DFT results

r2SCAN meta-GGA gives the Y5SbBi4 (100) surface (space group I4/m) (9.8 Å film) an average distance from each atom to its closest neighbor of 3.048 Å, an extent of the slab's atomic coordinates along the surface normal of 9.336 Å and a minimum nearest-neighbour distance of 2.969 Å. HSE06 hybrid DFT predicts that the SrAl2Te4 (100) surface (space group P4/nbm) (12.3 Å film) has an average distance from each atom to its closest neighbor of 2.744 Å, an extent of the slab's atomic coordinates along the surface normal of 11.36 Å and a minimum nearest-neighbour distance of 2.613 Å. HSE06 hybrid DFT predicts that a (010)-oriented surface of HfO2 (hafnium oxide) (space group Pmn21) (10.2 Å film) has an average distance from each atom to its closest neighbor of 2.014 Å, an extent of the slab's atomic coordinates along the surface normal of 9.653 Å and a minimum nearest-neighbour distance of 1.975 Å. r2SCAN meta-GGA gives Ga2NP (space group P3m1) (on the lattice of Ga2NAs) an average distance from each atom to its closest neighbor of 2.120 Å and a P-site bond length averaged over the 4 nearest neighbours of 2.323 Å.